Crystal, Space group, System, Theory, Remark, Result, lab value
Ag3NbPdPt, P1, -, GGA-PBEsol, -, electronic density of states near the Fermi level (within about 0.4 eV) 0.602 states/eV per atom; E − E(Pm ordering) -2.351 meV/atom, -
BaNi4Si4Sr3, I4mm, under 4 GPa, N12, -, electronic density of states near the Fermi level (within about 0.4 eV) 0.688 states/eV per atom, -
Al8NiSc2, P4/mmm, "Zr_Sc center, 1 out of 8", r²SCAN, -, electronic density of states near the Fermi level (within about 0.4 eV) 0.304 states/eV per atom, -
Ag5AuCu2, Pmm2, -, r²SCAN, -, electronic density of states near the Fermi level (within about 0.4 eV) 0.265 states/eV per atom, -
TaPt9Ga2, P4/mmm, "Pb substituting for Ga, 1 in 8", r2SCAN+SOC, -, electronic density of states near the Fermi level (within about 0.4 eV) 0.383 states/eV per atom, -
GeMn3Ta2, R-3m, -, MGGAC, -, electronic density of states near the Fermi level (within about 0.4 eV) 0.696 states/eV per atom; spin polarization near the Fermi level 2.46 %; largest local magnetic moment (spin contribution) 2.314 μB, -
Al4CoCuTi4, P4mm, superlattice with 2/2 periodicity, GGA-PBEsol, -, electronic density of states near the Fermi level (within about 0.4 eV) 0.768 states/eV per atom, -
Hf3N8TiZr4, Cm, "v_N⁰ center (site 8 of 8), 48-atom host supercell", r²SCAN, -, electronic density of states near the Fermi level (within about 0.4 eV) 0.333 states/eV per atom, -
Ag3Al4Zn4, P-1, "H_i⁰ center, 33-atom host supercell", BEEF-vdW, -, electronic density of states near the Fermi level (within about 0.4 eV) 0.292 states/eV per atom, -
β-NV2, P-31m, -, GGA-PBEsol, -, electronic density of states near the Fermi level (within about 0.4 eV) 0.602 states/eV per atom, -
Sc2Co3Al, P63/mmc, on the lattice of Sc2Co3In, LDA, -, electronic density of states near the Fermi level (within about 0.4 eV) 1.273 states/eV per atom; spin polarization near the Fermi level -40.86 %; largest local magnetic moment (spin contribution) 0.931 μB, -
Zr6FeZn, C2/m, "neutral Zn-on-Zr antisite (13-fold site), 32-atom cell", HISS, -, electronic density of states near the Fermi level (within about 0.4 eV) 0.684 states/eV per atom; spin polarization near the Fermi level 4.80 %; total spin magnetic moment of the cell 7.814 μB; largest local magnetic moment (spin contribution) 2.913 μB, -
Co2NiSi2Ti, P2_1/m, -, TASK, -, electronic density of states near the Fermi level (within about 0.4 eV) 0.576 states/eV per atom, -
WPt3, P63/mmc, -, GGA-PBEsol, -, electronic density of states near the Fermi level (within about 0.4 eV) 0.619 states/eV per atom, -
α-Co2Si, -, "Ru_Co center (site 2 of 2), 1 out of 16", r²SCAN, -, electronic density of states near the Fermi level (within about 0.4 eV) 0.694 states/eV per atom; spin polarization near the Fermi level -27.59 %; total spin magnetic moment of the cell 11.34 μB; largest local magnetic moment (spin contribution) 1.048 μB, -
O9Pb3RuTiZr, Amm2, +2.4% (100) biaxial strain, GGA-PBEsol, "doubtful: the k-mesh, or the interpolation on it, may be too coarse", electronic density of states near the Fermi level (within about 0.4 eV) 0.249 states/eV per atom; spin polarization near the Fermi level -16.51 %; largest local magnetic moment (spin contribution) 0.465 μB; energy difference ΔE with respect to the unstrained lattice 8.634 meV/atom; average in-plane stress (tensile positive) 3.775 GPa, -
GaNY3, Cmcm, "v_N⁰ center, 30-atom host supercell", GGA-PBEsol, -, electronic density of states near the Fermi level (within about 0.4 eV) 0.786 states/eV per atom, -
Ba5InSi2, I4/mcm, -, r²SCAN, -, electronic density of states near the Fermi level (within about 0.4 eV) 0.810 states/eV per atom, -
Co2MnNi4, Cm, -, r²SCAN, -, electronic density of states near the Fermi level (within about 0.4 eV) 0.974 states/eV per atom; spin polarization near the Fermi level -66.74 %; largest local magnetic moment (spin contribution) 3.470 μB, -
Ga3InN2Sb2, R3m, -, optPBE-vdW, -, electronic density of states near the Fermi level (within about 0.4 eV) 0.202 states/eV per atom, -
CaMg5Sc4, P4/mmm, "La_Sc center (next to 8 Mg and 6 Sc), 1 out of 16", HSE12s, -, electronic density of states near the Fermi level (within about 0.4 eV) 0.780 states/eV per atom, -
Al2Cu3Ni3, R3m, -, LDA, -, electronic density of states near the Fermi level (within about 0.4 eV) 0.524 states/eV per atom, -
L12 FePd3, Pm-3m, -, GGA-PBEsol, -, electronic density of states near the Fermi level (within about 0.4 eV) 1.028 states/eV per atom; spin polarization near the Fermi level -49.31 %; largest local magnetic moment (spin contribution) 3.329 μB, "ordered moment 2.73 μB (Cu3Au type, for Fe, 300 K, neutron diffraction and magnetization)"
AuGa2LaPt, Cmme, "Ir_Pt center, 1 out of 6", SG4, -, electronic density of states near the Fermi level (within about 0.4 eV) 0.574 states/eV per atom, -
Pb2HfNbO6, P4/mmm, P4/mmm order with 33% unlike pairs, GGA-PBEsol, -, electronic density of states near the Fermi level (within about 0.4 eV) 0.339 states/eV per atom; E − E(Fm-3m ordering) -3.709 meV/atom, -
Cd2CsNaSb2, P-3m1, -, MN15-L, -, electronic density of states near the Fermi level (within about 0.4 eV) 0.133 states/eV per atom, -
Fr2RbSb, P6_3/mmc, -, GGA-PBEsol, -, electronic density of states near the Fermi level (within about 0.4 eV) 0.689 states/eV per atom, -
CrIr2Ni9, P4/mmm, on the lattice of CrFe2Ni9, r²SCAN, -, electronic density of states near the Fermi level (within about 0.4 eV) 1.182 states/eV per atom; spin polarization near the Fermi level -27.99 %; G_Hill 118.9 GPa; E_Hill 311.6 GPa; second-order elastic constant C11 365.4 GPa; second-order elastic constant C12 221.8 GPa, -
AgAuIn4, Ama2, -, r2SCAN+SOC, doubtful, electronic density of states near the Fermi level (within about 0.4 eV) 0.325 states/eV per atom, -
NZn3Zr3, Fd-3m, "Sn_Zn center (6-fold site), 1 out of 12", HSE, -, electronic density of states near the Fermi level (within about 0.4 eV) 0.487 states/eV per atom, -
Mn3PdPt2, P3m1, spin polarization neglected, HSE, -, electronic density of states near the Fermi level (within about 0.4 eV) 0.707 states/eV per atom; total energy relative to the ferromagnetically initialized calculation 2984 meV per Mn atom, -
As4MoNb, P2/m, -, GGA-PBEsol, -, electronic density of states near the Fermi level (within about 0.4 eV) 0.360 states/eV per atom, -